P6 S18 Zn4 (space group C2/m, monoclinic), temperature: 900, bands: hse06, doping: 19
functional: Boltzmann transport at a constant relaxation time (r2SCAN's bands fitted to HSE06's, with spin-orbit coupling)
thermopower at n = 10¹⁹ cm⁻³ and T = 900 K within the constant scattering time approximation: -486 μV K⁻¹
electron conductivity effective mass at 900 K and a carrier concentration of 10¹⁹ cm⁻³: 4.57 m_e
Fermi surface complexity factor at an electron concentration of 10¹⁹ cm⁻³ and 900 K: 0.2
maximum n-type power factor at 900 K (τ = 10 fs): 5.9 μW/(cm K²)
(S²σ)_max for electron doping along the highest-PF axis (CRTA, τ = 10 fs, T = 900 K): 11.2 μW/(cm K²)
n-type PF_best/PF_worst at 900 K and the optimal doping for the best axis: 8.9